Computed values

AgAuAl2Te4 (space group I-4) was studied in r2SCAN+rVV10 and r2SCAN, where its second-order elastic constant C11 equals 71.2 GPa, its second-order elastic constant C12 equals 45.9 GPa, its second-order elastic constant C13 equals 47.2 GPa, its second-order elastic constant C33 equals 67.9 GPa, its second-order elastic constant C44 equals 24.4 GPa and its second-order elastic constant C66 equals 26.2 GPa.
CuIrS2 (space group P21/m) was studied in DFT (r2SCAN), where its second-order elastic constant C44 equals 12.5 GPa, its second-order elastic constant C55 equals 13.1 GPa, its second-order elastic constant C66 equals 53.9 GPa, its second-order elastic constant C15 equals 1.8 GPa, its second-order elastic constant C25 equals -1.9 GPa and its second-order elastic constant C35 equals -0.2 GPa.